Simulation summary

| crystal | symmetry | case | functional | result |
|---|---|---|---|---|
| diamond cubic silicon | Fd-3m, #227 | complex of a substitutional Bi impurity and a substitutional Te impurity (Bi_Si–Te_Si) | r²SCAN | energy of the lowest-lying structure found with net charge +3 and pair distance 3.85 Å, referenced to the closest pair -0.16 eV; energy of the lowest-lying structure found with net charge +3 and pair distance 4.52 Å, referenced to the closest pair -0.27 eV; energy of the lowest-lying structure found with net charge +3 and pair distance 5.45 Å, referenced to the closest pair -0.32 eV |
| beta-silicon nitride | - | complex of substitutional Mg on the Si site and substitutional O on the N site (Mg_Si–O_N) | r²SCAN | energy of the lowest-lying structure found with net charge -1 and pair distance 3.38 Å, referenced to the closest pair 1.58 eV; energy of the lowest-lying structure found with net charge -1 and pair distance 3.91 Å, referenced to the closest pair 1.55 eV |